Computed values

1. tetragonal Ba5Sr4(1 0 0) surface [I4/mmm, No. 139], Sr termination above 2 Ba and BaSr2: r²SCAN outward relaxation of surface Sr atoms relative to the slab center -0.20 Å
2. Mn3CrS6 [R-3], (0001) surface, ending in half a plane of Cr over 3 S: r²SCAN outward relaxation of surface Cr atoms relative to the slab center -0.35 Å